Calculations on ScYSeS in Pm, no. 6 with r2SCAN yield a mean nearest-neighbour (NN) distance of selenium for a coordination number of 6 of 2.812 Å and a mean nearest-neighbour (NN) distance of sulfur for a coordination number of 6 of 2.718 Å.